Simulation summary

## CaY2S4 (#62)
r²SCANh results
volume of the conventional unit cell (Z = 4): 664.4 Å³
volume per atom: 23.73 Å³

## Ba4Sr5 (#139)
r2SCAN results
volume of the conventional unit cell: 1113 Å³
number of formula units Z: 2

## GaAlB2As4 (Pmm2)
PBE results
volume of the conventional unit cell (8 atoms): 153.4 Å³
volume per atom: 19.18 Å³

## wurtzite MgTe
r2SCAN results
volume of the conventional unit cell (Z = 2): 134.9 Å³

## Al3CO2 (P3)
r²SCAN+rVV10 results
volume of the conventional unit cell: 748.8 Å³
number of atoms in the cell: 72

## SrCa2In2As4 (#12)
PBEsol results
volume of the conventional unit cell: 510.8 Å³
number of formula units Z: 2

## Cd2Mg3S3Se2 (Imm2)
PBEsol results
volume of the conventional unit cell: 494.8 Å³
number of atoms in the cell: 20

## Mo13O33 (#1)
r²SCAN+U results
volume of the conventional unit cell (92 atoms): 1236 Å³

## Sr3Cr10O16 (#11)
r²SCAN+U results
volume of the conventional unit cell: 639.2 Å³
number of atoms in the cell: 58

## HfPt2Cu (#123)
optB88-vdW results
volume of the conventional unit cell (4 atoms): 63.42 Å³

## In3GaSb4 (P-43m)
r²SCAN+rVV10 results
volume of the conventional unit cell: 250.7 Å³
number of formula units Z: 1
volume per atom: 31.34 Å³

## NiCo2IrSe8 (P2/m)
r2SCAN results
volume of the conventional unit cell: 219.6 Å³
number of atoms in the cell: 12
volume per atom: 18.30 Å³

## CaSiN2 (#122)
r2SCAN results
volume of the conventional unit cell: 191.7 Å³
number of atoms in the cell: 16

## Cd3Al2Te6 (#146)
r2SCAN results
volume of the conventional unit cell (hexagonal axes): 1139 Å³
number of atoms in the cell: 33

## orthorhombic SiS2
rev-vdW-DF2 results
volume of the conventional unit cell (Z = 4): 290.9 Å³

## zinc-blende BeSe (#216)
PBEsol results
volume of the conventional unit cell (8 atoms): 135.4 Å³

## CuAgZnGeS4 (#82)
PET-OMAD-S (machine-learned potential) results
volume of the conventional unit cell: 311.7 Å³
number of atoms in the cell: 16

## LuNbO4 (#115)
PBE+rVV10L results
volume of the conventional unit cell (6 atoms): 68.19 Å³

## Ba2CuAuAs2 (P-6m2)
r²SCAN+rVV10 results
volume of the conventional unit cell (6 atoms): 156.1 Å³
volume per atom: 26.02 Å³

## KAs4O6Br (#191)
PBE results
volume of the conventional unit cell: 230.9 Å³
number of formula units Z: 1

## Hf5Zr3O4 (Cm)
N12 results
volume of the conventional unit cell: 361.6 Å³
number of formula units Z: 2

## MoAlGe (#43)
r2SCAN results
volume of the conventional unit cell: 358.3 Å³
number of formula units Z: 8
volume per atom: 14.93 Å³

## RbLiNb2O6 (R3)
PBE results
volume of the conventional unit cell (hexagonal axes): 497.5 Å³
number of formula units Z: 3

## Y4HfZrO10 (#38)
SevenNet-0 (machine-learned potential) results
volume of the conventional unit cell: 510.8 Å³
number of formula units Z: 2